Computed values

With r2SCAN + spin-orbit coupling, we obtain for tetragonal AgInSnTe$_{4}$ [I$\bar{4}$] an E$_{g}$ (r2SCAN+SOC) of 0.71 eV.